## Mg2 Mo1 N4 Sr1 (Pmn21)
r2SCAN results
mean atomic volume: 15 Å3/atom

## BaPtGe2 (R-3m)
BLYP results
mean atomic volume: 26 Å3/atom

## Bi2 Se5 Si1 (P21/c)
r2SCAN+rVV10 results
mean atomic volume: 29 Å3/atom

## Fe5 Ni1 O24 P6 (P1)
r2SCAN+U results
mean atomic volume: 12 Å3/atom

## ordered PbTe0.8Se0.2 (I4/mmm)
r2SCAN+rVV10 results
mean atomic volume: 33 Å3/atom

## B2 Cr1 Mo1 (Amm2)
r2SCAN results
mean atomic volume: 9 Å3/atom

## In2SnS5 (P1)
PET-MAD-S 1.6 (machine-learned potential) results
mean atomic volume: 30 Å3/atom

## Al2 Au1 La2 (C2/m)
r2SCAN results
mean atomic volume: 26 Å3/atom